First-principles data

We ran r2SCAN meta-GGA on Mg2VPd8 (C2/m) and found that its net magnetization is 0.0 Bohr magnetons per atom.
We ran vdW-DF-C09 on InAgSTe (Cc, #9) and found that its V/N is 29 Å³/atom.
We ran r2SCAN meta-GGA on YCaS2 (R-3m, #166) and found that its shear modulus G is 52.6 GPa, its Young modulus is 129 GPa, its Poisson's ratio (μ) is 0.23, its mass per unit volume is 3.67 g cm⁻³, its bulk modulus (K) is 78.9 GPa and its universal anisotropy index (5G_V/G_R + K_V/K_R − 6) is 0.77.
When a Fe_Co center in cobalt monoboride (I41/amd, #141) (1/16 substitution) is calculated with DFT (PBEsol), the substitution energy E_sub is 0.0 eV.
When Ag2NO3Cl (Pnma, #62) is calculated with r2SCAN meta-GGA, the occupation n_2p per O atom is 4.5 and the centre of gravity of the occupied O 2p states with respect to the top of the valence band is -4.44 eV.
When Y2GeWO8 (I-4, #82) is calculated with r2SCAN meta-GGA (remark: signs depend on the cell's orientation), the ionic part of the EO coefficient r41 is -2.58 pm/V, the ionic part of the EO coefficient r63 is -2.15 pm/V, the ionic part of the EO coefficient r13 is -1.74 pm/V and the ionic part of the EO coefficient r51 is -0.90 pm/V.
When Al2Zn3SeS5 (R3, #146) is calculated with r2SCAN meta-GGA, the powder d_eff is 3.79 pm/V, the d_max for E(2ω) ∥ E(ω) is 5.24 pm/V and the nonlinear optical Miller delta δ_M is 0.056 pm/V.
When In2Ga2Al3As7 (R3m) is calculated with DFT (PBEsol), the threshold energy for strong absorption (10 per micrometer) is 1.861 eV, the optical reflectance for 589 nm light is 40.56 %, the n at 589 nm is 4.274, the imaginary part of the refractive index at 589 nm is 0.975, the n at 193 nm is 1.040 and the imaginary part of the refractive index at 193 nm is 2.524.
When the TlCsTe(11-20) surface (P3m1, #156) (9.9-Å-thick slab) is calculated with TASK, the E_vac − E_CBM is 0.7 eV.
When RuSr3O6 (R-3, #148) is calculated with r2SCAN meta-GGA, the shear modulus G is 30.6 GPa, the Young modulus is 83.1 GPa, the Poisson's ratio (μ) is 0.36, the mass per unit volume is 4.85 g cm⁻³, the bulk modulus (K) is 97.8 GPa and the universal anisotropy index (5G_V/G_R + K_V/K_R − 6) is 0.52.
We ran r2SCAN meta-GGA on MgSnF4 (C2/c) and found that its density-of-states mass of conduction electrons is 0.60 m₀, its effective density of states for electrons at T = 300 K is 1.2e+19 per cm³, its energy separation to the next conduction band is 0.69 eV, its effective mass of holes is 2.8 m₀, its density-of-states mass m_d* for holes is 4.5 m₀ and its effective density of states at the valence band edge at 300 K is 2.4e+20 per cm³.
We ran r2SCAN meta-GGA on Sr2ZnSi (P21/m) and found that its N_4d(E_F) of Sr in states/(eV·Sr atom) is 0.11, its N_3d(E_F) of Zn in states/(eV·Zn atom) is 0.002 and its N_3p(E_F) of Si in states/(eV·Si atom) is 0.097.
We ran r2SCAN+rVV10 on a bilayer with WTeS on top of PtSeS and found that its interfacial binding energy (E_b) is 16.2 meV/Å^2, its separation between the two sheets is 3.31 angstrom and its interface dipole Δ is -0.0331 eV.
When CaSr2Ba3Te6 (C2/m, #12) (at T = 300 K) is calculated with r2SCAN+rVV10, the phonon frequency at 50% of cumulative κ_lat (grain size 100 nm) is 52 1/cm and the phonon frequency at 90% of cumulative κ_lat (grain size 100 nm) is 90 1/cm.
We ran r2SCAN with HSE06 band edges on LaSi on AlAs(110) (remark: this method failed a lab check: a barrier's change between two contacts on one III–V crystal; this method failed a lab check: a barrier's change between two nitrides or other such compounds on Si or Ge) and found that its n-SBH is 1.25 eV and its p-SBH is 0.745 eV.
When GeIrS3 (P21/m, #11) is calculated with r2SCAN+rVV10, the C46 is 3.1 GPa.